Computed values

| Compound | Space group | Functional | Thermal pressure coefficient along the a axis at 300 K [MPa/K] | Temperature derivative of thermal pressure in the b direction at 300 K [MPa/K] | ∂P_c/∂T at constant strain at 300 K [MPa/K] |
|---|---|---|---|---|---|
| Gd3GaO6 | Cmc21 | r²SCAN | 3.5 | 3.4 | 3.5 |
| ordered Sn0.25Ge0.75O2 | Immm, No. 71 | r²SCAN | 3.6 | 3.0 | 4.6 |